First-principles data

La2AsO2 in I4/mmm was studied in SCAN+rVV10, where its unit-cell volume equals 211.6 Å³ and its number of atoms in the cell equals 10.
Within r²SCAN, KTlAl2As4S10 in P1 is found to have a unit cell volume (18 atoms) of 462.8 Å³.
Within HSE, LaNaSeTe in R-3m is found to have a unit cell volume (hexagonal axes, Z = 6) of 770.7 Å³.
Within GGA-PBEsol, AgAu2Mg3 in P4/mmm is found to have a volume of the conventional unit cell (Z = 1) of 104.5 Å³ and a volume per atom of 17.41 Å³.
PdNiNa2O4 in P2/m was studied in r2SCAN+U, where its unit cell volume equals 84.72 Å³ and its number of formula units Z equals 1.
LuOCl in P4/nmm was studied in HSE, where its unit-cell volume (Z = 2) equals 112.9 Å³.
Sc2SbBi in P63/mmc was studied in GGA-PBEsol, where its unit cell volume (Z = 2) equals 204.4 Å³.
Within r²SCAN, SnCaO3 in R-3 is found to have a unit cell volume (hexagonal axes) of 401.2 Å³, a number of atoms in the cell of 30 and a volume per atom of 13.37 Å³.
Ni2CuGa4 in I4/mmm was studied in DFT-LDA, where its volume of the unit cell (Z = 2) equals 182.9 Å³.
MnCa3O4 in P4/mmm was studied in r2SCAN+rVV10 (remark: not the ground state), where its volume of the conventional unit cell equals 103.5 Å³, its number of formula units Z equals 1 and its volume per atom equals 12.94 Å³.
Within PET-MAD-S 1.6 (machine-learned potential), Cu2SSe in P3m1 is found to have a cell volume of 148.7 Å³, a number of formula units Z of 2 and a volume per atom of 18.59 Å³.
AlNiAg2Sc4 in R-3m was studied in r²SCAN, where its volume of the unit cell (hexagonal axes, Z = 3) equals 450.2 Å³.
Pd5MnAs in P4/mmm was studied in r²SCAN, where its volume of the conventional unit cell equals 109.0 Å³ and its number of atoms in the cell equals 7.
ScHfRuRh in F-43m was studied in r²SCAN, where its volume of the unit cell (Z = 4) equals 266.9 Å³.
Within PET-OMAD-S+D3(BJ) (machine-learned potential), ordered In0.5Al0.5P in Pmc21 is found to have a unit cell volume of 177.3 Å³ and a number of atoms in the cell of 8.
Within DFT-LDA, Lu3C in P-3m1 is found to have a conventional cell volume (8 atoms) of 168.3 Å³.